Computed values

According to PBE, PtPdGe2 [Pmc21] has a unit cell volume (Z = 2) of 134.0 Å³. According to PET-OMAD-S (machine-learned potential), rhombohedral CdHgS$_2$ [R3m] has a conventional cell volume (hexagonal axes) of 300.2 Å³ and a number of formula units Z of 3.